First-principles data

compound	space group	case	theory	remark	effective mass of electrons [m_0]
CmOAt	P4/nmm	-	r²SCAN+rVV10	-	2.30
CoTi(SO$_{4}$)$_{3}$	Cc	-	r²SCAN+U	-	5.50
FePaMoO$_{6}$	P$\bar{3}$1c	-	r²SCAN+U	-	1.30
LiHCO3	P-1	-	r²SCAN+rVV10	-	3.10
Na$_{6}$MgF$_{8}$	Fm$\bar{3}$m	-	DFT (r2SCAN)	-	0.60
Fr$_{4}$TeSe	P4/mmm	-	r²SCAN+rVV10	-	0.28
Gd$_{2}$GeBr$_{2}$	P$\bar{3}$m1	-	r²SCAN+rVV10	-	0.39
C$_{3}$H$_{10}$Cl$_{2}$N$_{2}$O$_{4}$	P$\bar{1}$	-	r²SCAN+rVV10	-	2.80
ZnCd$_{3}$STe$_{3}$	P3m1	-	DFT (r2SCAN)	-	0.12
BaAgBiTe3	P21/m	-	mTASK	-	0.29
C$_{14}$H$_{18}$BrNO$_{4}$S	P2$_{1}$	-	r²SCAN+rVV10	-	32.00
Lu$_{2}$CI$_{2}$	R$\bar{3}$m	-	r²SCAN+rVV10	-	0.48
Ba$_{2}$PoO$_{4}$	I4/mmm	-	DFT (r2SCAN)	-	0.16
C$_{32}$H$_{30}$Cl$_{2}$N$_{6}$Pd	C2	-	r²SCAN+rVV10	-	8.40
Y$_{2}$WO$_{6}$	P2/c	-	DFT (r2SCAN)	-	5.70
C$_{15}$H$_{21}$BrO	P2$_{1}$	-	r²SCAN+rVV10	-	6.70
ZrTi$_{3}$Pd$_{4}$In$_{2}$Sb$_{2}$	C2	-	hybrid DFT (HSE06)	doubtful	0.85
K$_{5}$Pa$_{3}$Se$_{8}$	R$\bar{3}$m	-	r²SCAN+rVV10	-	9.70
Ga4AsPSb2	I-4	-	DFT (PBEsol)	-	0.03
Pb$_{7}$S$_{5}$SeTe	R3m	-	hybrid DFT (HSE06)	doubtful	0.17
Cu2IBr	I-42d	-	r²SCAN+rVV10	-	0.20
Nb3SeI3Br3Cl	P3m1	-	r²SCAN+rVV10	-	2.30
NbSI$_{2}$	C2	-	DFT (PBEsol)	doubtful	0.57
CaZr4N6	Cmcm	-	DFT (r2SCAN)	-	0.87
TlAgUS$_{3}$	Cmcm	-	r²SCAN+rVV10	-	4.60
Cu2CdCl4	P-42m	-	DFT (PBEsol)	-	0.31
C$_{11}$H$_{14}$ClN$_{3}$O$_{3}$S	P$\bar{1}$	-	r²SCAN+rVV10	-	9.00
Y3CuSe6	P21/m	-	DFT (r2SCAN)	-	0.15
CdSb$_{2}$F$_{12}$	P$\bar{1}$	-	r²SCAN+rVV10	-	0.67
Mn(IO$_{3}$)$_{2}$	P2$_{1}$	-	DFT (r2SCAN)	-	1.90
RbBrCl$_{2}$	R$\bar{3}$m	-1% biaxial strain in the (0001) plane	DFT (PBEsol)	-	0.97
C$_{5}$H$_{5}$AlBr$_{3}$N	P2$_{1}$/c	-	r²SCAN+rVV10	-	12.00